Calculated properties

Ti5CN4(011) surface [Immm], Ti termination above C
functional: r²SCAN
electron work function: 3.25 eV

V4FeGe3(101) surface [I4/mcm], 8.5 Å film
functional: r²SCAN
remark: doubtful
electron work function: 4.50 eV

BaAg2Sn2(001) surface [I4/mmm], a half-occupied layer of Ba termination above Sn
functional: r²SCAN
electron work function: 2.37 eV

V5Ge(010) surface [Cmmm], V termination above V and V
functional: r²SCAN
electron work function: 4.79 eV

TiMoS3(10-1) surface [P21/m]
functional: r²SCAN
electron work function: 4.68 eV

CsPtF6, (11-20) film, about 8 Å thick (on the ordered crystal's own axes), with Br for the outermost F
functional: r²SCAN
electron work function: 6.54 eV

Mg5Ni(110) surface [P4/mmm], 8.8 Å film
functional: GGA-PBEsol
electron work function: 3.74 eV

Y4Pd3Al16(101) surface [P4/mmm]
functional: r²SCAN
electron work function: 4.15 eV

MgRuGa, (100) film, about 10 Å thick (on the ordered crystal's own axes), with Zn for the outermost Ga
functional: HISS
electron work function: 4.29 eV

ScPd4Au4(101) surface [I4/mmm]
functional: r²SCAN
electron work function: 4.88 eV

In8Se(100) surface [I4/mmm], 11.3 Å film
functional: r²SCAN
electron work function: 4.05 eV

Zr4MnCu [P4/mcc], (100) surface
functional: r²SCAN
electron work function: 3.65 eV